Compound; Symmetry; Theory; Remark; Result
InAg₂KCl₆; R3̄; r²SCAN; -; "cell volume V (hexagonal axes, Z = 3) 867.0 Å³; volume per atom 28.90 Å³"
FeTlS₂; C2/m; r²SCAN; -; cell volume V (Z = 4) 392.6 Å³
BiTeCl; P6₃mc; r2SCAN+rVV10; -; "cell volume V 198.4 Å³; number of atoms in the cell 6"
ReMo₃S₈; P6̄m2; GFN1-xTB (tight binding); doubtful: it relaxed to a cell whose proportions differ from the given one's by over 8%; cell volume V (12 atoms) 213.0 Å³
LiGe2N3; Cc; r²SCAN; -; "cell volume V (Z = 4) 262.3 Å³; volume per atom 10.93 Å³"
CuRhNb; I4mm; PBEsol; -; "cell volume V 86.24 Å³; number of atoms in the cell 6"
antifluorite K₂S; -; PBE+D3; -; cell volume V (12 atoms) 403.5 Å³
GaRhMo₃V₃; R3; PBEsol; -; "cell volume V (hexagonal axes, Z = 3) 338.2 Å³; volume per atom 14.09 Å³"
Ga₄Mn; Im3̄m; rSCAN; -; cell volume V (Z = 2) 172.1 Å³
Hf2O2N; Immm; r2SCAN+D4; -; "cell volume V (10 atoms) 129.9 Å³; volume per atom 12.99 Å³"
CaFeCoSi2; I-4m2; HSE06; -; "cell volume V 149.2 Å³; number of formula units Z 2"
Au₂Pd₇Sc₃; P4/mmm; r2SCAN+rVV10; -; "cell volume V 189.8 Å³; number of atoms in the cell 12"
TiAgIn; P63/mmc; r²SCAN; -; "cell volume V 111.6 Å³; number of atoms in the cell 6; volume per atom 18.60 Å³"
GaMg₂Ge; P2₁/m; PBEsol; -; "cell volume V (8 atoms) 157.4 Å³; volume per atom 19.67 Å³"
Ba2Pt5Si4; C2/m; r²SCAN; -; "cell volume V 464.2 Å³; number of formula units Z 2"
CuVCl₂F; C2/m; PBEsol; doubtful: it relaxed to a cell whose proportions differ from the given one's by over 8%; "cell volume V 168.8 Å³; number of formula units Z 2"